First-principles data

formula & symmetry & functional & remark & result \\
\hline
lead carbide Pb$_{7}$C$_{2}$ & P2$_{1}$/m & PET-MAD, harmonic, at constant volume, on a structure that the potential relaxed and DFT didn't & - & constant-volume heat capacity C$_{V}$ at 298 K (MLIP, harmonic approximation) 190.8 J/(mol K) \\
La-Au-Sn compound La$_{2}$Au$_{2}$Sn & P4/mbm & r2SCAN & - & ΔE$_{hull}$ 8 meV per atom; atomization energy per atom 4.52 eV per atom; DOS(E$_{F}$) 0.50 per eV per atom; band-structure Sommerfeld coefficient γ$_{band}$ 5.95 mJ/(mol K²); mass density 9.83 g/cc; formation energy per atom including spin-orbit coupling -0.942 eV per atom \\
Co-Ir compound CoIr & I4$_{1}$/amd & r2SCAN & - & ΔE$_{hull}$ 60 meV per atom; atomization energy per atom 5.87 eV per atom; DOS(E$_{F}$) 0.95 per eV per atom; band-structure Sommerfeld coefficient γ$_{band}$ 4.46 mJ/(mol K²); mass density 16.51 g/cc; formation energy per atom including spin-orbit coupling 0.049 eV per atom \\
titanium tin oxide Ti$_{2}$SnO$_{6}$ & P2$_{1}$/c & PET-MAD, harmonic, on a structure that the potential relaxed and DFT didn't & - & upper edge divided by lower edge of the lowest-frequency gap in the phonon spectrum computed with a machine-learning force field (1 without a gap) 1; E$_{ZP}$ (ML potential) 70.7 meV per atom; vibrational contribution to the entropy at T = 298 K (ML potential) 153.9 J/(mol K) \\
Sb$_{4}$Te$_{3}$ & R$\bar{3}$m & r²SCAN+rVV10 & - & heat capacity C$_{v}$ at 50 K 101.5 J/(mol K); heat capacity C$_{v}$ at 100 K 149.1 J/(mol K); heat capacity C$_{v}$ at 200 K 167.3 J/(mol K); heat capacity C$_{v}$ at 298 K 171.5 J/(mol K); heat capacity C$_{v}$ at 600 K 173.6 J/(mol K); heat capacity C$_{v}$ at 1000 K 174.3 J/(mol K) \\
Ti-Ni-Pt compound Ti$_{2}$Ni$_{2}$Pt & P4/mbm & r2SCAN & - & ΔE$_{hull}$ 18 meV per atom; atomization energy per atom 5.53 eV per atom; DOS(E$_{F}$) 0.56 per eV per atom; band-structure Sommerfeld coefficient γ$_{band}$ 6.60 mJ/(mol K²); mass density 10.13 g/cc; formation energy per atom including spin-orbit coupling -0.659 eV per atom \\
a-Ti-Ta-Zr-O (cation ratio Ti:Ta:Zr = 71:16:13) & - & r²SCAN+rVV10 & a learned potential made the glass & phonon entropy at 300 K 2.14 k_B per atom; zero-point energy per atom 73.7 meV per atom \\
Pt$_{13}$In$_{9}$ in which aluminum replaces 4 of 9 indium atoms & - & r2SCAN & - & relative volume change upon formation from the pure elements -7.18 %; enthalpy of formation -0.701 eV/atom; ΔE vs. competing phases 0.069 eV/atom \\
Nd-Au-Bi compound Nd$_{3}$Au$_{3}$Bi$_{4}$ & I$\bar{4}$3d & r²SCAN+rVV10 & - & heat capacity C$_{v}$ at 50 K 149 J/(mol K); heat capacity C$_{v}$ at 100 K 216 J/(mol K); heat capacity C$_{v}$ at 200 K 240 J/(mol K); heat capacity C$_{v}$ at 298 K 245 J/(mol K); heat capacity C$_{v}$ at 600 K 248 J/(mol K); heat capacity C$_{v}$ at 1000 K 249 J/(mol K) \\
Mg-Zr-Co compound MgZrCo$_{4}$ & F$\bar{4}$3m & r2SCAN & - & ΔE$_{hull}$ 7 meV per atom; atomization energy per atom 4.53 eV per atom; DOS(E$_{F}$) 1.24 per eV per atom; band-structure Sommerfeld coefficient γ$_{band}$ 17.52 mJ/(mol K²); mass density 7.20 g/cc \\
SrC3 & C2/m & PET-MAD, harmonic, on a structure that the potential relaxed and DFT didn't & - & upper edge divided by lower edge of the lowest-frequency gap in the phonon spectrum computed with a machine-learning force field (1 without a gap) 1.5; E$_{ZP}$ (ML potential) 92.5 meV per atom; vibrational contribution to the entropy at T = 298 K (ML potential) 85.6 J/(mol K) \\
silver palladium fluoride Ag$_{3}$PdF$_{8}$ & C222 & r2SCAN & - & ΔE$_{hull}$ 83 meV per atom; atomization energy per atom 2.97 eV per atom; DOS(E$_{F}$) 0.47 per eV per atom; band-structure Sommerfeld coefficient γ$_{band}$ 13.3 mJ/(mol K²); mass density 4.68 g/cc \\
C10H16CdN6NiO2 & C2/c & r²SCAN+rVV10 & - & S$_{vib}$(50 K) 61 J/(mol K); S$_{vib}$(100 K) 158 J/(mol K); S$_{vib}$(200 K) 328 J/(mol K); S$_{vib}$(298 K) 461 J/(mol K); S$_{vib}$(600 K) 788 J/(mol K); S$_{vib}$(1000 K) 1112 J/(mol K) \\
K$_{2}$Sb$_{4}$O$_{11}$ & C2/m & r²SCAN, harmonic & - & r2SCAN first phonon gap ω$_{top}$/ω$_{bottom}$ (no gap = 1) 1; vibrational zero-point energy at the r²SCAN level 68.0 meV per atom; r2SCAN vibrational entropy at 298 K 366 J/(mol K) \\
barium gold germanide Ba$_{2}$Au$_{7}$Ge & P$\bar{4}$m2 & r2SCAN & - & ΔE$_{hull}$ 69 meV per atom; atomization energy per atom 3.69 eV per atom; DOS(E$_{F}$) 0.26 per eV per atom; band-structure Sommerfeld coefficient γ$_{band}$ 6.2 mJ/(mol K²); mass density 11.73 g/cc; formation energy per atom including spin-orbit coupling -0.493 eV per atom \\
Ni-Cu-Al compound Ni$_{6}$Cu$_{2}$Al & P4$_{2}$/mnm & r2SCAN & - & ΔE$_{hull}$ 63 meV per atom; atomization energy per atom 4.49 eV per atom; DOS(E$_{F}$) 0.84 per eV per atom; band-structure Sommerfeld coefficient γ$_{band}$ 17.73 mJ/(mol K²); mass density 8.58 g/cc \\